Computed values

- In$_2$ZrF$_6$ (space group P$\bar{3}$m1), -3.6% biaxial strain in the (0001) plane, other dimensions held: r2SCAN+rVV10 lowest Γ-point phonon frequency excluding acoustic modes (imaginary reported as negative) 25.01 cm-1
- Ca$_4$P$_2$ClBr (space group P2/m): r2SCAN lowest Γ-point phonon frequency excluding acoustic modes (imaginary reported as negative) 75.51 cm-1, mean high-frequency relative permittivity 4.989, n$_∞$ (orientational average) 2.234
- HfSSe (space group P3m1), -1% biaxial strain in the (0001) plane: rVV10 lowest Γ-point phonon frequency excluding acoustic modes (imaginary reported as negative) 14.98 cm-1
- SrZrO3 (space group Pnma), +2% biaxial strain in the (001) plane, other dimensions held: r2SCAN lowest Γ-point phonon frequency excluding acoustic modes (imaginary reported as negative) 86.37 cm-1, mean high-frequency relative permittivity 4.246, n$_∞$ (orientational average) 2.061
- CdHg$_3$ZnTe$_5$ (space group R3m): r2SCAN lowest Γ-point phonon frequency excluding acoustic modes (imaginary reported as negative) 16.79 cm-1
- RbLaSnBr$_6$ (space group P312), +1% biaxial strain in the (11-20) plane: PBEsol lowest Γ-point phonon frequency excluding acoustic modes (imaginary reported as negative) 15.02 cm-1, mean high-frequency relative permittivity 3.405, n$_∞$ (orientational average) 1.845
- CdZn5S4Te2 (space group Cm): HSE06 lowest Γ-point phonon frequency excluding acoustic modes (imaginary reported as negative) 45.49 cm-1
- IrAsS (space group P2$_1$3), on the lattice of IrSbS: r2SCAN+D3(BJ) lowest Γ-point phonon frequency excluding acoustic modes (imaginary reported as negative) 110.9 cm-1, mean high-frequency relative permittivity 15.15, n$_∞$ (orientational average) 3.892, optical anisotropy Δn (n$_e$ − n$_o$) 0.000
- W$_2$SiP (space group P4mm): HSE06 lowest Γ-point phonon frequency excluding acoustic modes (imaginary reported as negative) 160.6 cm-1
- Mg$_2$HgGe (space group Fm$\bar{3}$m): PET-MAD-S 1.6 (machine-learned potential) lowest Γ-point phonon frequency excluding acoustic modes (imaginary reported as negative) 73.56 cm-1
- FeCo$_4$Mn (space group P3m1): r2SCAN lowest Γ-point phonon frequency excluding acoustic modes (imaginary reported as negative) -186.9 cm-1
- Rb5CuO2Te (space group P4/mmm): HSE06 lowest Γ-point phonon frequency excluding acoustic modes (imaginary reported as negative) 44.62 cm-1
- GeSiC$_2$ (space group P$\bar{4}$m2), at 4 GPa: PBEsol lowest Γ-point phonon frequency excluding acoustic modes (imaginary reported as negative) 283.2 cm-1, mean high-frequency relative permittivity 7.498, isotropic average of the lattice thermal conductivity tensor at room temperature 239.7 W/mK, in-plane (⊥ c) lattice thermal conductivity at room temperature 261.0 W/mK, κ$_L$ along the c axis at room temperature 197.1 W/mK, mean phonon thermal conductivity κ$_{ph}$ at room temperature, excluding phonon-isotope scattering 381.7 W/mK
- Mg$_2$Cd$_2$Zn$_2$Te$_5$S (space group C2): r2SCAN lowest Γ-point phonon frequency excluding acoustic modes (imaginary reported as negative) 38.13 cm-1, mean high-frequency relative permittivity 6.466, n$_∞$ (orientational average) 2.543
- SnPtS$_2$Te$_2$ (space group P2/m): r2SCAN+D3(BJ) lowest Γ-point phonon frequency excluding acoustic modes (imaginary reported as negative) 81.59 cm-1
- Pb$_2$CdSnTe$_4$ (space group R3m): r2SCAN lowest Γ-point phonon frequency excluding acoustic modes (imaginary reported as negative) 24.88 cm-1
- Nb$_2$VRh (space group P4/mmm): SG4 lowest Γ-point phonon frequency excluding acoustic modes (imaginary reported as negative) 128.2 cm-1
- AgCuGa$_2$Se$_4$ (space group I$\bar{4}$), at 6 GPa: r2SCAN lowest Γ-point phonon frequency excluding acoustic modes (imaginary reported as negative) 27.85 cm-1
- WC-type MoP, +3% shear strain between [0001] and [11-20]: HSE06 lowest Γ-point phonon frequency excluding acoustic modes (imaginary reported as negative) 393.0 cm-1
- VW$_2$CN$_2$ (space group C2): HSE06 lowest Γ-point phonon frequency excluding acoustic modes (imaginary reported as negative) 224.4 cm-1
- delafossite PtCoO$_2$: vdW-DF-C09 lowest Γ-point phonon frequency excluding acoustic modes (imaginary reported as negative) 156.5 cm-1
- HfNbMo$_2$C$_4$ (space group Cmmm): PET-MAD-S 1.6 (machine-learned potential) lowest Γ-point phonon frequency excluding acoustic modes (imaginary reported as negative) -129.0 cm-1
- NiAlGe (space group F$\bar{4}$3m), at 16 GPa: HSE06 lowest Γ-point phonon frequency excluding acoustic modes (imaginary reported as negative) 256.4 cm-1
- Ni5Au (space group P4/mmm): PBEsol lowest Γ-point phonon frequency excluding acoustic modes (imaginary reported as negative) 78.78 cm-1
- Mo$_6$B$_3$C (space group Amm2): r2SCAN lowest Γ-point phonon frequency excluding acoustic modes (imaginary reported as negative) 128.3 cm-1
- Al$_2$S$_3$ (space group C2/m): vdW-DF lowest Γ-point phonon frequency excluding acoustic modes (imaginary reported as negative) 59.75 cm-1
- KNa$_4$CuO$_2$Se (space group P4/mmm): N12 lowest Γ-point phonon frequency excluding acoustic modes (imaginary reported as negative) -64.46 cm-1, mean high-frequency relative permittivity 3.494, n$_∞$ (orientational average) 1.869, optical anisotropy Δn (n$_e$ − n$_o$) 0.032
- CaBiSe3 (space group C2/m): r2SCAN lowest Γ-point phonon frequency excluding acoustic modes (imaginary reported as negative) -31.29 cm-1
- CuAuAg$_4$ (space group C2/m): HISS lowest Γ-point phonon frequency excluding acoustic modes (imaginary reported as negative) 57.88 cm-1
- LiMgIrSn (space group F-43m): HISS lowest Γ-point phonon frequency excluding acoustic modes (imaginary reported as negative) 135.9 cm-1